{"formula": "Ba2OTe", "sg": "P4/nmm", "xc": "PBEsol, with HSE06's band energies", "acoustic phonons' share of the electrons' resistance, to the nearest 5% [%]": 0.00, "momentum relaxation time of electrons [fs]": 10, "electron mobility from full matrix elements, along the best axis [cm²/(V s)]": 54, "size of the Seebeck coefficient with 10¹⁸ electrons per cm³, by that model [μV/K]": 360, "electrons' density-of-states mass on HSE06's bands [mₑ]": 0.43, "momentum relaxation time of holes [fs]": 7}